First-principles data

Within rev-vdW-DF2, CaAgCuSi2 (space group F222, No. 22) is found to have a unit cell volume of 356.8 Å³ and a number of formula units Z of 4. ScOs2Sb (space group Fm-3m, No. 225) was studied in r2SCAN+rVV10, where its unit-cell volume equals 257.1 Å³, its number of formula units Z equals 4 and its volume per atom equals 16.07 Å³. Within PBEsol, LuScNb2O8 (space group P2, No. 3) is found to have a unit cell volume (Z = 1) of 142.5 Å³ and a volume per atom of 11.87 Å³. Within TM, AgTaO3 (space group C2/m, No. 12) is found to have a cell volume V of 261.4 Å³ and a number of atoms in the cell of 20. Within r2SCAN, RbNa2NbO4 (space group I-42m, No. 121) is found to have a conventional cell volume (Z = 2) of 268.0 Å³ and a volume per atom of 16.75 Å³. NaLi3Mg2Ge2Se8 (space group P1, No. 1) was studied in HSEsol, where its volume of the conventional unit cell equals 395.7 Å³ and its number of formula units Z equals 1. Zr2NbC3 (space group Immm, No. 71) was studied in r2SCAN, where its volume of the unit cell (Z = 2) equals 148.7 Å³. Within PET-OMAD-S (machine-learned potential), LiSr4B3N6 (space group Im-3m, No. 229) is found to have a volume of the unit cell of 402.6 Å³ and a number of atoms in the cell of 28. Within PET-OMat-S (machine-learned potential), Y2Si3N6 (space group C2/m, No. 12) is found to have a unit-cell volume of 279.1 Å³, a number of formula units Z of 2 and a volume per atom of 12.69 Å³. Within r2SCAN+D3(BJ), SbCl5 (space group P6_3/mmc, No. 194) is found to have a unit-cell volume (12 atoms) of 368.1 Å³. Within PBEsol, Ca2Cu2ZnO2S2 (space group I4/mmm, No. 139) is found to have a unit cell volume of 255.6 Å³ and a number of atoms in the cell of 18. Within r2SCAN, LaMgZn2In (space group I-4m2, No. 119) is found to have a unit-cell volume of 224.9 Å³, a number of atoms in the cell of 10 and a volume per atom of 22.49 Å³. Hg2ZnSe3 (space group P3m1, No. 156) was studied in PBEsol, where its conventional cell volume equals 160.3 Å³, its number of atoms in the cell equals 6 and its volume per atom equals 26.72 Å³. GaOF (space group Pmn2_1, No. 31) was studied in r2SCAN, where its unit-cell volume (Z = 2) equals 62.82 Å³. Within r2SCAN, Mn5P3 (space group I4/mcm, No. 140) is found to have a volume of the unit cell of 394.4 Å³ and a number of formula units Z of 4. Within r2SCAN, Mn4GeS8 (space group F-43m) is found to have a unit cell volume (Z = 4) of 993.4 Å³. Within r2SCAN+rVV10, C14H12BrNO (space group P2_1, No. 4) is found to have a unit cell volume of 564.9 Å³ and a number of formula units Z of 2. Within r2SCANh, Y17Fe6SbO36 (space group P1, No. 1) is found to have a volume of the conventional unit cell of 799.8 Å³ and a number of formula units Z of 1. Within PBEsol, Ni12Pt2Si7 (space group P-6, No. 174) is found to have a unit cell volume of 235.0 Å³ and a number of atoms in the cell of 21. Within PBEsol, Zr2PdBi3 (space group P-4m2, No. 115) is found to have a unit cell volume of 141.0 Å³, a number of formula units Z of 1 and a volume per atom of 23.50 Å³. Within rigid-ion Morse (force field), BaAl2SnO6 (space group R32, No. 155) is found to have a conventional cell volume (hexagonal axes, Z = 3) of 331.8 Å³. zinc-blende CuCl was studied in r2SCAN+rVV10, where its cell volume equals 150.9 Å³ and its number of atoms in the cell equals 8. Within PBE, Ga3AsSb2 (space group I-4m2) is found to have a unit cell volume (Z = 2) of 334.9 Å³ and a volume per atom of 27.91 Å³. Within SevenNet-l3i5 (machine-learned potential), Ge3Si (space group Cm) is found to have a unit cell volume of 182.3 Å³ and a number of formula units Z of 2. WVCN (space group I-4m2, No. 119) was studied in PBEsol, where its volume of the unit cell (Z = 4) equals 150.7 Å³ and its volume per atom equals 9.420 Å³. ordered Sn0.5Ge0.5Se0.5Te0.5 (space group R3m, No. 160) was studied in MACE-MPA-0 (machine-learned potential), where its unit cell volume (hexagonal axes, 12 atoms) equals 343.5 Å³. B3N2P (space group I-4m2) was studied in r2SCAN, where its volume of the unit cell equals 91.98 Å³, its number of atoms in the cell equals 12 and its volume per atom equals 7.665 Å³. Ni3Ga2Al (space group P2_12_12_1, No. 19) was studied in r2SCAN, where its volume of the conventional unit cell (Z = 4) equals 290.6 Å³ and its volume per atom equals 12.11 Å³. Within AM05, Pd2AgSn2 (space group P-3m1, No. 164) is found to have a volume of the unit cell (5 atoms) of 96.10 Å³. Cu3V2F12·12H2O (space group P-1, No. 2) was studied in r2SCAN+U, where its unit-cell volume (Z = 1) equals 452.1 Å³. LiAgO2 (space group C2/c, No. 15) was studied in AM05, where its unit cell volume (Z = 4) equals 189.3 Å³. BiSiO2N (space group P4mm, No. 99) was studied in r2SCAN, where its unit cell volume (5 atoms) equals 56.95 Å³ and its volume per atom equals 11.39 Å³.